Simulation summary

At the HSE06+SOC level, electrons in Ba3Sr3As4P2 (space group P-62m) shows a Seebeck coefficient at 600 K and a carrier concentration of 1e+18 cm⁻³ of -510 uV/K, a Seebeck coefficient at 600 K and a carrier concentration of 1e+19 cm⁻³ of -315 uV/K, a Seebeck coefficient at 600 K and a carrier concentration of 1e+20 cm⁻³ of -146 uV/K and a Seebeck coefficient at 600 K and a carrier concentration of 1e+21 cm⁻³ of -58 uV/K.
At the r2SCAN+SOC level, conduction-band electrons in AgGeInTe4 (space group I-4) (remark: The undoped crystal's own electrons and holes change the coefficient by 10 μV/K or more up to 10¹⁹ per cm³ at 900 K, and the second set's often at heavier doping and lower temperature too. Those values hang on the gap, and on giving electrons and holes the same relaxation time. r2SCAN usually makes a gap too narrow. HSE06 gives these bands a gap of 1.10 eV) shows a Seebeck coefficient at 600 K and a carrier concentration of 1e+18 cm⁻³ of -577 uV/K, a Seebeck coefficient at 600 K and a carrier concentration of 1e+19 cm⁻³ of -385 uV/K, a Seebeck coefficient at 600 K and a carrier concentration of 1e+20 cm⁻³ of -213 uV/K and a Seebeck coefficient at 600 K and a carrier concentration of 1e+21 cm⁻³ of -88 uV/K.
According to HSE06+SOC, conduction-band electrons in metamunirite (sodium metavanadate) (remark: The electrons are so heavy that they may hop rather than move in bands, which the calculation assumes) has a Seebeck coefficient at 600 K and a carrier concentration of 1e+18 cm⁻³ of -850 uV/K, a Seebeck coefficient at 600 K and a carrier concentration of 1e+19 cm⁻³ of -652 uV/K, a Seebeck coefficient at 600 K and a carrier concentration of 1e+20 cm⁻³ of -454 uV/K and a Seebeck coefficient at 600 K and a carrier concentration of 1e+21 cm⁻³ of -256 uV/K.
At the HSE06+SOC level, conduction-band electrons in CuGaTe4Zn2 (space group I-42m) shows a Seebeck coefficient at 600 K and a carrier concentration of 1e+18 cm⁻³ of -508 uV/K, a Seebeck coefficient at 600 K and a carrier concentration of 1e+19 cm⁻³ of -314 uV/K, a Seebeck coefficient at 600 K and a carrier concentration of 1e+20 cm⁻³ of -150 uV/K and a Seebeck coefficient at 600 K and a carrier concentration of 1e+21 cm⁻³ of -64 uV/K.
According to HSE06+SOC, holes in ordered GeTe0.25Se0.75 (space group Pmn2_1) has a Seebeck coefficient at 600 K and a carrier concentration of 1e+18 cm⁻³ of 602 uV/K, a Seebeck coefficient at 600 K and a carrier concentration of 1e+19 cm⁻³ of 406 uV/K, a Seebeck coefficient at 600 K and a carrier concentration of 1e+20 cm⁻³ of 225 uV/K and a Seebeck coefficient at 600 K and a carrier concentration of 1e+21 cm⁻³ of 89 uV/K.
At the r2SCAN+SOC level, holes in AlBa2O6Sb (space group Fm-3m) shows a Seebeck coefficient at 600 K and a carrier concentration of 1e+18 cm⁻³ of 801 uV/K, a Seebeck coefficient at 600 K and a carrier concentration of 1e+19 cm⁻³ of 603 uV/K, a Seebeck coefficient at 600 K and a carrier concentration of 1e+20 cm⁻³ of 405 uV/K and a Seebeck coefficient at 600 K and a carrier concentration of 1e+21 cm⁻³ of 209 uV/K.
At the r2SCAN+SOC level, conduction-band electrons in ordered Ba0.2Sr0.8O (space group C2/m) shows a Seebeck coefficient at 600 K and a carrier concentration of 1e+18 cm⁻³ of -605 uV/K, a Seebeck coefficient at 600 K and a carrier concentration of 1e+19 cm⁻³ of -408 uV/K, a Seebeck coefficient at 600 K and a carrier concentration of 1e+20 cm⁻³ of -219 uV/K and a Seebeck coefficient at 600 K and a carrier concentration of 1e+21 cm⁻³ of -73 uV/K.
According to r2SCAN+SOC, holes in Sc2MoO6 (space group P42/mnm) has a Seebeck coefficient at 600 K and a carrier concentration of 1e+18 cm⁻³ of 679 uV/K, a Seebeck coefficient at 600 K and a carrier concentration of 1e+19 cm⁻³ of 481 uV/K, a Seebeck coefficient at 600 K and a carrier concentration of 1e+20 cm⁻³ of 285 uV/K and a Seebeck coefficient at 600 K and a carrier concentration of 1e+21 cm⁻³ of 110 uV/K.